Computed values

According to r²SCAN+rVV10, TaFeAs2 in Pnma has a largest local moment of 2.45 μ_B, a magnetisation μ0M of 0.42 T, an unsigned degree of spin polarisation at EF of 5 % and a lowest energy among non-FM spin configurations, referenced to FM of 18 meV per magnetic atom.
According to DFT (r2SCAN), NpBC in #63 has a largest local moment of 2.68 μ_B, a magnetisation μ0M of 0.00 T, an unsigned degree of spin polarisation at EF of 0.00 % and a lowest energy among non-FM spin configurations, referenced to FM of -65 meV per magnetic atom.
At the r²SCAN+U level, Tm2CuO4 in I4/mmm (remark: 4f moments left out) shows a largest local moment of 0.57 μ_B, a magnetisation μ0M of 0.00 T and a lowest energy among non-FM spin configurations, referenced to FM of -175 meV per magnetic atom.
According to hybrid DFT (HSE06), GdBiO3 (gadolinium bismuth oxide) in #148 has a largest local moment of 6.86 μ_B, a magnetisation μ0M of 0.00 T and a lowest energy among non-FM spin configurations, referenced to FM of -2 meV per magnetic atom.